First-principles data

formula & space group & theory & result \\
\hline
Ti$_8$RhPd$_3$ & P4/mmm, tetragonal & DFT-r2SCAN & interband ε$_2$ at 0.5 eV 56; interband ε$_2$ at 0.75 eV 43; interband ε$_2$ at 1 eV 37; interband ε$_2$ at 1.25 eV 35; interband ε$_2$ at 1.5 eV 35; interband ε$_2$ at 2 eV 29 \\
SrLaNi4Si2 & P-6m2, no. 187 & DFT-r2SCAN & interband ε$_2$ at 0.5 eV 27; interband ε$_2$ at 0.75 eV 27; interband ε$_2$ at 1 eV 16; interband ε$_2$ at 1.25 eV 16; interband ε$_2$ at 1.5 eV 13; interband ε$_2$ at 2 eV 12 \\
LuCu$_2$ & Imma, orthorhombic & DFT-r2SCAN & interband ε$_2$ at 0.5 eV 88; interband ε$_2$ at 0.75 eV 60; interband ε$_2$ at 1 eV 47; interband ε$_2$ at 1.25 eV 32; interband ε$_2$ at 1.5 eV 24; interband ε$_2$ at 2 eV 13 \\
NiGaSi & F$\bar{4}$3m, cubic & DFT-r2SCAN & interband ε$_2$ at 0.5 eV 28; interband ε$_2$ at 0.75 eV 7.0; interband ε$_2$ at 1 eV 2.8; interband ε$_2$ at 1.25 eV 3.1; interband ε$_2$ at 1.5 eV 3.9; interband ε$_2$ at 2 eV 5.5 \\
Y4Ru3Zn & P4/mmm & DFT-r2SCAN & interband ε$_2$ at 0.5 eV 76; interband ε$_2$ at 0.75 eV 55; interband ε$_2$ at 1 eV 29; interband ε$_2$ at 1.25 eV 21; interband ε$_2$ at 1.5 eV 19; interband ε$_2$ at 2 eV 16 \\
MgZn$_{12}$ & I4/mmm, tetragonal & DFT-r2SCAN & interband ε$_2$ at 0.5 eV 191; interband ε$_2$ at 0.75 eV 120; interband ε$_2$ at 1 eV 70; interband ε$_2$ at 1.25 eV 48; interband ε$_2$ at 1.5 eV 47; interband ε$_2$ at 2 eV 29 \\
Ca2MgPtAl3Ge2 & Amm2 & DFT-r2SCAN & interband ε$_2$ at 0.5 eV 9.6; interband ε$_2$ at 0.75 eV 12; interband ε$_2$ at 1 eV 9.6; interband ε$_2$ at 1.25 eV 14; interband ε$_2$ at 1.5 eV 21; interband ε$_2$ at 2 eV 27 \\
B2 EuTe & - & r²SCAN+rVV10 & interband ε$_2$ at 3 eV 4.4; interband ε$_2$ at 5 eV 12 \\
MgPd6Ga & Cmmm & DFT-r2SCAN & interband ε$_2$ at 3 eV 11; interband ε$_2$ at 5 eV 5.8 \\
Sc$_2$AgAl$_3$ & P$\bar{6}$m2, hexagonal & DFT-r2SCAN & interband ε$_2$ at 0.5 eV 99; interband ε$_2$ at 0.75 eV 31; interband ε$_2$ at 1 eV 18; interband ε$_2$ at 1.25 eV 16; interband ε$_2$ at 1.5 eV 18; interband ε$_2$ at 2 eV 15 \\
La$_8$Ga$_2$Si & C2/m, monoclinic & DFT-r2SCAN & interband ε$_2$ at 0.5 eV 87; interband ε$_2$ at 0.75 eV 59; interband ε$_2$ at 1 eV 46; interband ε$_2$ at 1.25 eV 38; interband ε$_2$ at 1.5 eV 32; interband ε$_2$ at 2 eV 25 \\
GdOs2GeSi & I4mm & DFT-r2SCAN & interband ε$_2$ at 0.5 eV 33; interband ε$_2$ at 0.75 eV 30; interband ε$_2$ at 1 eV 21; interband ε$_2$ at 1.25 eV 15; interband ε$_2$ at 1.5 eV 12; interband ε$_2$ at 2 eV 10 \\